GaAuV4N2 in P-6m2 by r2SCAN => magnetic moment per atom 0.03 μB/atom
Zn3Ag2La in P6/mmm by r2SCAN with the coupling to phonons => linear specific heat coefficient γ_el (r2SCAN, incl. any SOC correction) 10.39 mJ/(mol K²)
MgSi10C10 in P3m1 by HSE06 => theoretical band gap E_g 1.91 eV
Ac3Os in C2/m by r2SCAN with the coupling to phonons => r2SCAN Sommerfeld coefficient 14.70 mJ/(mol K²)
Bi2AuK3 in C2/c by r2SCAN+rVV10 => theoretical band gap E_g 0.63 eV
Ti2Ga0.25Sn0.75C in P63/mmc, random alloy by r2SCAN => heat of mixing -13.5 meV atom⁻¹, Ω (regular solution model) -0.289 eV per shared site, density 6.11 g/cm^3, deviation from Vegard's law, (V − V_Vegard)/V_Vegard -0.1 %
tetragonal TiAlN2 (001) [rock salt (100)]/hexagonal MoSe2 (0001) interface by r2SCAN+rVV10 => shortest interatomic distance across the interface 2.73 Å, dipole potential step across the interface -2.78 eV
La4GePS2 in P2/m by r2SCAN+rVV10 => average Bader volume of La 22.9 Å3, average Bader volume of Ge 34.6 Å3, average Bader volume of P 32.4 Å3, average Bader volume of S 30.0 Å3
Mo2ZrO8 in P-3m1 by MS-B86bl => theoretical band gap E_g 3.53 eV
YLa4S7 in Cm by r2SCAN+rVV10 => formation energy from the elements -2.49 eV/atom
In4Rh2YSr in Amm2 by r2SCAN => abs. cross section per particle volume (small sphere in water, 400–700 nm) 18 μm²/μm³, abs. cross section per particle volume (small sphere in water, 700–1350 nm) 6.7 μm²/μm³
Bi2Se3 in Fddd by r2SCAN+D4 => shear modulus 18 GPa, E 45 GPa; vs measured: Bi2Se3 (R-3m): Young's modulus 70 GPa (film, on c-plane sapphire, approximate, Berkovich nanoindentation)
Sn2ZnBaF8 in P-1, hole transport by r2SCAN + SOC => Seebeck coefficient (1e+18 cm⁻³ doping, 900 K) 756 μV/K, Seebeck coefficient (1e+19 cm⁻³ doping, 900 K) 558 μV/K, Seebeck coefficient (1e+20 cm⁻³ doping, 900 K) 360 μV/K, Seebeck coefficient (1e+21 cm⁻³ doping, 900 K) 162 μV/K
ordered W0.5Mo2.5Al in P-4m2 by PET-OMat-S (machine-learned potential) => lowest zone-centre optic mode frequency (negative when imaginary) 130.4 cm-1
YGaS3 in Ama2, Ga on S's site, site 4b at 0.25 0.07 0.71 by r2SCAN+rVV10 with HSE06 band edges => trap level E_t − E_v (3+/+) 1.24 eV, trap depth E_c − E_t (3+/+) 1.61 eV, trap level E_t − E_v (−/2−) 2.50 eV, trap depth E_c − E_t (−/2−) 0.34 eV
TiHf2B4N in R-3m by r2SCAN => electrical resistivity due to phonon scattering at room temperature along the least resistive direction 11.35 μΩ-cm, ρ_max/ρ_min over crystal directions 1.14, phonon-limited resistivity at 77 K from the Ziman formula (r2SCAN) 0.92 μΩ-cm, r2SCAN phonon-limited TCR at room temperature 0.481 % per K, Drude relaxation time at room temperature (r2SCAN) 17.8 fs, ħω_p (r²SCAN) 4.81 eV
Sn4CuPd in P4/mmm, uniaxially strained by +1.5% along [001], zero transverse strain by LDA => density of states N(E) averaged over approximately E_F ± 0.2 eV 0.376 states/eV per atom
CaMg2N2 in P-3m1 by r2SCAN => frequency of the highest phonon mode 657 cm-1, maximum ω_LO(Γ) 657 cm-1, mean phonon frequency 350 cm-1, Debye temperature from the mean lattice vibrational frequency 672 K, maximum phonon gap 0 cm-1, zero-point vibrational energy (ZPVE) 65.2 meV atom⁻¹
Al6Ba5 in P-6m2 by rev-vdW-DF2 => density of states N(E) averaged over approximately E_F ± 0.4 eV 0.632 states/eV per atom
MgNiFeSnSe4 in Pmmn by r2SCAN+rVV10 => maximum local magnetic moment 3.09 μB, E(lowest non-FM order) − E(FM) -223 meV per magnetic atom
Ta2MnFeIr2Al2 in P-4m2 by r2SCAN => lowest zone-centre optic mode frequency (negative when imaginary) 117.4 cm-1
C8H16N6O6S2 in P-1 by r2SCAN+rVV10 => V_zz(S) -1.13 ×10²¹ V/m², EFG asymmetry parameter η at the S site 0.91, S quadrupolar coupling magnitude 1.89 MHz, highest S NQR frequency 1.07 MHz
CoPtAl2 in P4/mmm by r2SCAN => reflectance at 450 nm 40 %, reflectance at 550 nm 39 %, reflectance at 633 nm 42 %, reflectance at 650 nm 43 %
Pd5Eu in P6/mmm, under biaxial strain of +1% in the (0001) plane, other dimensions fixed by PET-OMat-S (machine-learned potential) => strain energy E_s 2.782 meV atom⁻¹, mean biaxial stress (tension positive) 2.315 GPa
Mo3N2 in R-3m by r2SCAN+DMFT at 600 K with a fixed double counting => magnetic-ion PDOS normalized to the total DOS at the poorer DMFT gap edge (0 when the gap is absent or determined by a wide band) 0.00 %
La2Zn3Ga4Sn in P-4m2 by r2SCAN => V_zz(La) 4.96 ×10²¹ V/m², EFG asymmetry parameter η at the La site 0.67, La quadrupolar coupling magnitude 24.7 MHz, highest La NQR frequency 5.05 MHz, V_zz(Sn) -10.6 ×10²¹ V/m², EFG asymmetry parameter η at the Sn site 0.00
alpha-NdB3O6, 300 K by r2SCAN => phononic part of the thermal conductivity for heat flow along the crystallographic a axis 7.3 W/m·K, lattice thermal conductivity along the b axis 3.5 W/m·K, phonon thermal conductivity parallel to c 4.2 W/m·K
CuY in Cmcm by PET-OMat-S (machine-learned potential) => V/N 21.5 Å³ per atom
Ni4GeSi3 in P21/m by PBEsol => energy below which phonons contribute half of the electrical resistivity at 77 K 17 meV
LaPtPdIn in P63mc by PET-OMAD-S (machine-learned potential) => V/N 21.6 Å³ per atom
RhBiLi4O6 in C2 by r2SCAN => one-dimensional rms displacement of Li atoms at 0 K 0.095 Å, one-dimensional rms displacement of Bi atoms at 0 K 0.028 Å, one-dimensional rms displacement of Rh atoms at 0 K 0.031 Å, one-dimensional rms displacement of O atoms at 0 K 0.057 Å
Ca3Sr2Sb4 in P21/c by HSE06 => theoretical smallest direct gap 0.65 eV, theoretical electronic band gap E_g with SOC included 0.52 eV, theoretical spin-orbit-corrected direct band-gap energy 0.63 eV